Computed values

GGA-PBEsol gives HfCr2N [P4/nmm] a cell volume V of 93.00 Å³, a number of formula units Z of 2 and a volume per atom of 11.63 Å³.

SevenNet-l3i5 (machine-learned potential) gives Au₂ScYGe₂ [P3m1] a cell volume V (Z = 1) of 121.7 Å³.

GGA-PBE gives zinc germanium diphosphide (ZnGeP₂) [Pna2₁] a cell volume V (Z = 4) of 329.2 Å³.

AM05 predicts that InTiBi₂O₆ [Amm2] has a cell volume V of 291.4 Å³ and a number of atoms in the cell of 20.

GGA-PBEsol gives Mg₅SrSb₄ [P-3m1] a cell volume V of 277.5 Å³ and a number of formula units Z of 1.

GGA-PBEsol gives BaTaO3 [Pm-3m] a cell volume V (5 atoms) of 67.45 Å³ and a volume per atom of 13.49 Å³.

r²SCAN gives AlW [Fd-3m] a cell volume V of 240.7 Å³ and a number of formula units Z of 8.

vdW-DF3-opt2 gives Al₃NiRu₂ [P-3m1] a cell volume V (Z = 1) of 77.33 Å³.